{"compound": "MnFe₂", "space_group": "Cmcm", "method": "hybrid DFT (HSE06)", "mean atomic volume [Å³/atom]": 9.7}
{"compound": "Na₂TlTbCl₆", "space_group": "R3", "method": "r2SCAN+rVV10", "remark": "4f levels left out", "calculated band-gap energy [eV]": 4.84}
{"compound": "AgAl₃As₂Te₂", "space_group": "P4̄m2", "system": "300 K", "method": "r2SCAN+rVV10", "median free path ℓ of the phonons that carry heat [nm]": 16, "median v_g of heat-carrying phonons [km/s]": 1.7, "median τ of heat-carrying phonons [ps]": 9.2}
{"compound": "LaVN₃", "space_group": "P1", "method": "DFT (r2SCAN)", "rigidity modulus [GPa]": 69.3, "E [GPa]": 177, "Poisson coefficient": 0.27, "density [g cm⁻³]": 5.98, "bulk modulus (K) [GPa]": 116, "universal anisotropy index (5G_V/G_R + K_V/K_R − 6)": 1.5}
{"compound": "K₂SbO₂(PO₄)", "space_group": "Pnma", "method": "DFT (r2SCAN)", "average K Bader charge [e]": 0.89, "average Sb Bader charge [e]": 3.05, "average P Bader charge [e]": 3.84, "average O Bader charge [e]": -1.45}
{"compound": "BaHfS3", "space_group": "C2/m", "method": "r2SCAN+rVV10", "electron occupation of the 5p subshell per barium atom": 6.0, "normalized first moment of the occupied Ba 5p projected density of states about the VBM [eV]": -12.62, "electron occupation of the 5d subshell per hafnium atom": 2.7, "electron occupation of the 3p subshell per sulfur atom": 4.9, "normalized first moment of the occupied S 3p projected density of states about the VBM [eV]": -2.23}
{"compound": "Y2Ge3N4", "space_group": "P21", "method": "DFT (r2SCAN)", "ΔH_f [eV atom⁻¹]": -0.67}
{"compound": "Zr₂Fe₃Co", "space_group": "R3̄m", "method": "DFT (r2SCAN)", "maximum local magnetic moment [μ_B]": 2.59, "saturation magnetisation μ_0M_s [T]": 0.92, "modulus of the electron spin polarization P(E_F) [%]": 7, "energy of the lowest non-ferromagnetic order relative to the ferromagnetic state [meV per magnetic atom]": 95}
{"compound": "O3-sodium chromite", "system": "600 K", "method": "r2SCAN+U", "force from third-order IFCs as % of that from second-order IFCs at classical thermal displacements": 21, "Γ_4ph as a percentage of Γ_total for heat-carrying phonons": 15, "off-diagonal contribution to lattice thermal conductivity in percent": 3}
{"compound": "C13H14FIN2", "space_group": "P-1", "method": "r2SCAN+rVV10", "elastic constant C44 [GPa]": 3.4, "elastic constant C55 [GPa]": 10.3, "elastic constant C66 [GPa]": 4.0, "elastic constant C14 [GPa]": 1.8, "elastic constant C15 [GPa]": -7.8, "elastic constant C16 [GPa]": -2.0}
{"compound": "Na₃CaCe₂S₆", "space_group": "C2/m", "method": "hybrid DFT (HSE06)", "calculated direct band gap [eV]": 0.32}
{"compound": "NpRh₃", "space_group": "Pm3̄m", "method": "DFT (r2SCAN)", "interband part of Im ε(ω) at a photon energy of 0.5 eV": 59, "interband part of Im ε(ω) at a photon energy of 0.75 eV": 50, "interband part of Im ε(ω) at a photon energy of 1 eV": 50, "interband part of Im ε(ω) at a photon energy of 1.25 eV": 30, "interband part of Im ε(ω) at a photon energy of 1.5 eV": 32, "interband part of Im ε(ω) at a photon energy of 2 eV": 24}
{"compound": "Er₂Au(001) surface", "space_group": "Pnma", "method": "DFT (r2SCAN)", "E_vac − E_F [eV]": 2.93}
{"compound": "sigma-nickel(II) pyrophosphate", "space_group": "P2₁/c", "system": "600 K", "method": "r2SCAN+U", "wavenumber below which modes carry 50% of the heat in a polycrystal with 100 nm grains [1/cm]": 80, "wavenumber below which modes carry 90% of the heat in a polycrystal with 100 nm grains [1/cm]": 330}
{"compound": "La2AgO2", "space_group": "I4/mmm", "method": "DFT (r2SCAN)", "remark": "metallic, and in good metals electrons carry most of the heat", "K/G": 2.80, "longitudinal wave speed c_L [km/s]": 3.78, "shear-wave speed c_s [km/s]": 1.86, "Debye velocity [km/s]": 2.09, "Debye temperature [K]": 222, "theoretical minimum κ_L [W m-1 K-1]": 0.53}
{"compound": "platinum(IV) sulfide", "space_group": "Pnma", "method": "DFT (r2SCAN)", "atomization energy per atom with SOC [eV atom⁻¹]": 4.04, "lab value": "PtS2 (P-3m1): cohesive energy = 4.25 eV per atom (heats of formation)"}
{"compound": "TaPt₆Cu₅", "space_group": "Cmmm", "method": "DFT (r2SCAN)", "main component V_zz of the EFG tensor at Ta [×10²¹ V/m²]": -12.0, "η_Q(Ta)": 0.28, "Ta NQCC (absolute value) [MHz]": 916, "highest pure quadrupole resonance frequency of tantalum [MHz]": 195}
{"compound": "Ba₂SSe", "space_group": "R3̄m", "method": "DFT (r2SCAN)", "density [g cm⁻³]": 4.595, "mean distance to the closest neighbouring atom [Å]": 3.249, "length of lattice vector a [Å]": 4.618, "lattice parameter c [Å]": 22.64, "⟨d⟩ from the Ba site to its 6 NNs [Å]": 3.267}
{"compound": "Mn₂PtS₆(201̄) surface", "space_group": "C2/m", "system": "terminated by 3 S over Mn₂Pt", "method": "r2SCAN+rVV10", "outward shift δz of outer S atoms with respect to mid-slab [Å]": 0.01}
{"compound": "CaCoN", "space_group": "P4₂/mmc", "system": "600 K", "method": "DFT (r2SCAN)", "wavenumber below which modes carry 50% of the heat in a polycrystal with 100 nm grains [1/cm]": 154, "wavenumber below which modes carry 90% of the heat in a polycrystal with 100 nm grains [1/cm]": 321}
{"compound": "Ti₃Sn", "space_group": "Pm3̄m", "system": "-1.2% equibiaxial strain in (110)", "method": "rev-vdW-DF2", "DOS near E_F (about ±0.2 eV) [states/eV per atom]": 1.493, "E(ε) − E(0) [meV/atom]": 4.148, "mean in-plane stress σ_∥ (positive = tensile) [GPa]": -2.858}
{"compound": "Zn₄As₂Se", "space_group": "Cmcm", "method": "DFT (r2SCAN)", "energy separation between the two highest valence bands [eV]": 0.22}
{"compound": "Pm-3m SrTiO3(110) on R-3c AlF3(10-14)", "method": "r2SCAN+rVV10", "separation work [J m⁻²]": 1.89, "minimum atom–atom distance between film and substrate [Å]": 1.80, "interface dipole barrier [eV]": -3.66}
{"compound": "CsZn₂AlTe₄", "space_group": "Ima2", "method": "HSE06+D3", "calculated direct band gap [eV]": 2.93, "calculated fundamental gap including spin–orbit effects [eV]": 2.61, "density [g cm⁻³]": 4.64, "E_compound − E_competing phases [meV/atom]": 82}